DFT results

Crystal  Space group  Case  Functional  Remark  Result
Ca₃Fe₂W₂O₁₂  No. 6  -  r²SCAN+U  -  formation energy from the elements -2.52 eV atom⁻¹
ordered In₁.₅Ga₄.₅Sn  No. 71  -  r²SCAN  -  formation energy from the elements 0.11 eV atom⁻¹
PrTeCl  No. 129  at 600 K  r²SCAN+rVV10  -  cubic-to-harmonic force ratio in percent at classical thermal displacements 23; four-phonon scattering as a percentage of all scattering of heat-carrying phonons 14; coherence contribution to lattice thermal conductivity in percent 7
CsRb₂Cl₃  No. 164  -  r²SCAN + SOC  -  spin-splitting energy ΔE (VB) 0.00 meV; VB spin-splitting coefficient α 0.00 eV Å; magnitude of the conduction-band spin splitting 0.00 meV; conduction-band spin-splitting constant α 0.00 eV Å
Y2HgS4  Fd-3m  -  r²SCAN+rVV10  -  highest nuclear quadrupole resonance frequency of sulfur 7.00 MHz
Ti₆Sn₅  No. 71  -  r²SCAN  -  Curie–Weiss temperature 64 K
Mg₂RhAl₃  No. 166  -  r²SCAN  -  elastic constant C11 179 GPa; elastic constant C12 52.9 GPa; elastic constant C13 54.5 GPa; elastic constant C33 235 GPa; elastic constant C44 72.9 GPa; elastic constant C14 17.4 GPa
BaAu₂SiSe₃S  No. 1  at 300 K  r²SCAN+rVV10  -  lattice thermal conductivity κ_L of an individual 100 nm crystallite along the a axis 1.3 W/mK; κ_L ∥ b (within one 100 nm grain) 0.74 W/mK; lattice contribution to the thermal conductivity along c within one grain of size 100 nm 0.79 W/mK
Sc₂NbN₃  No. 139  (001) slab  r²SCAN  -  ΔE_ads of undissociated NH₃ at the r²SCAN level -0.66 eV
Pnma ZrPtGe(001) on F-43m SiC(110)  -  -  r²SCAN+rVV10  this method failed a lab check: work of separation  ideal work of separation 2.79 J/m²
InBO3  Pnma  -  r²SCAN  -  average Bader volume of In 11.4 Å^3; average Bader volume of B 1.5 Å^3; average Bader volume of O 13.7 Å^3
Bi₂CuFeO₆  No. 146  -  r²SCAN+U+rVV10  -  shear modulus μ 60 GPa; modulus of elasticity in tension 156 GPa
LiPt₄CuZnAl  No. 123  (112) slab  r²SCAN  on (112), O next to Al, H to Pt  r2SCAN activation energy for dissociation of adsorbed H₂O 0.45 eV; r2SCAN transition-state energy for H₂O dissociation -0.19 eV
Sc4CSb2  I4/mmm  -  HSE06  -  elastic tensor component C33 192.2 GPa; elastic tensor component C44 25.76 GPa; Hill-averaged Poisson ratio 0.271; longitudinal sound speed in the polycrystalline material 5.441 km s⁻¹; transverse elastic wave velocity in the polycrystal 3.052 km s⁻¹; θ_D^el 367.8 K
Zr₂Se  No. 12  -  r²SCAN  -  Zr 4d PDOS per atom integrated over occupied states 3.1; mean energy of the filled zirconium 4d states measured from the Fermi level -1.72 eV; Se 4p PDOS per atom integrated over occupied states 4.5; mean energy of the filled selenium 4p states measured from the Fermi level -4.49 eV
RhCu₂Al₃  No. 123  -  PBEsol  -  min. optical phonon freq. at Γ (imag. as negative) 116.4 cm^-1